DFT results

According to r²SCAN, Hf$_{3}$PdCoCuAl$_{3}$ [P$\bar{6}$] has a unit cell volume of 144.9 Å³ and a number of atoms in the cell of 9.

At the r2SCAN+rVV10 level, Ti$_{3}$NbAs$_{5}$ [R3m] shows a unit cell volume (hexagonal axes, 27 atoms) of 494.4 Å³.

At the rigid-ion Morse (force field) level, scrutinyite-type SnO$_{2}$ shows a volume of the conventional unit cell (12 atoms) of 142.2 Å³.

According to MACE-MPA-0 (machine-learned potential), PtNi$_{3}$Ge$_{2}$Si$_{2}$ [Pm] has a unit cell volume of 109.5 Å³ and a number of atoms in the cell of 8.

According to TM, Mg$_{4}$Bi$_{2}$N [I4/mmm] has a unit cell volume of 280.2 Å³ and a number of formula units Z of 2.

According to GGA-PBEsol, Fe2Ga2Ge [C2/m] (remark: not the ground state) has a cell volume (Z = 2) of 137.2 Å³.

According to DFT-LDA, GaBiS2 [C2/c] has a cell volume (Z = 4) of 354.0 Å³.

According to PET-OMAD-S (machine-learned potential), ScGaAl$_{2}$N$_{4}$ [Pmm2] has a unit-cell volume of 92.64 Å³ and a number of formula units Z of 1.

According to r2SCAN+rVV10, C$_{16}$H$_{16}$CuN$_{2}$O$_{10}$ [P$\bar{1}$] has a unit-cell volume of 421.2 Å³, a number of formula units Z of 1 and a volume per atom of 9.360 Å³.

According to GGA-PBEsol, Pt$_{2}$PdTeSe$_{5}$ [Cm] has a unit cell volume (Z = 2) of 368.2 Å³.

According to PET-OMat-S (machine-learned potential), TaSi$_{4}$C$_{5}$ [P3m1] has a unit cell volume (Z = 1) of 112.5 Å³.

According to PBE+D3(BJ), Ga$_{4}$S$_{3}$Te$_{3}$ [Cm] has a unit cell volume of 455.6 Å³ and a number of formula units Z of 2.

At the r²SCAN level, Ti$_{13}$O$_{22}$ [P$\bar{1}$] shows a cell volume (70 atoms) of 746.2 Å³ and a volume per atom of 10.66 Å³.

According to SevenNet-l3i5 (machine-learned potential), Ta3Nb5Mo4 [I4/mmm] has a volume of the conventional unit cell of 418.2 Å³ and a number of formula units Z of 2.

According to PET-OMAD-S (machine-learned potential), ZnHgV$_{2}$O$_{7}$ [C2] has a volume of the conventional unit cell of 288.3 Å³, a number of formula units Z of 2 and a volume per atom of 13.10 Å³.

According to r²SCAN, TaPt$_{12}$Sn$_{3}$ [P4/mmm] has a cell volume V of 258.9 Å³ and a number of atoms in the cell of 16.

At the HSE06+D3 level, Na2BiO2Cl [P2/c] shows a cell volume of 213.2 Å³ and a number of atoms in the cell of 12.

At the r²SCAN level, Cu$_{3}$Mn$_{3}$O$_{8}$ [R$\bar{3}$m] shows a volume of the conventional unit cell (hexagonal axes) of 421.3 Å³, a number of atoms in the cell of 42 and a volume per atom of 10.03 Å³.

According to GGA-PBE, CdMg$_{3}$S$_{2}$Se$_{2}$ [Cmm2] has a unit-cell volume (16 atoms) of 414.9 Å³ and a volume per atom of 25.93 Å³.

At the GFN1-xTB (tight binding) level, GeSiC$_{2}$ [R3m] shows a unit cell volume (hexagonal axes) of 146.5 Å³, a number of formula units Z of 3 and a volume per atom of 12.21 Å³.

According to r²SCAN, MgO6Ra2U [P63mc] has a volume of the conventional unit cell (Z = 2) of 322.6 Å³ and a volume per atom of 16.13 Å³.

According to optPBE-vdW, Co$_{5}$CuP [P4/mmm] has a unit cell volume (Z = 1) of 80.72 Å³.

According to r²SCAN, C15 LaNi2 [Fd-3m] has a cell volume V of 390.7 Å³ and a number of formula units Z of 8.

At the PET-MAD-S 1.6 (machine-learned potential) level, In4GaSb3As2 [Imm2] shows a conventional cell volume (20 atoms) of 617.8 Å³.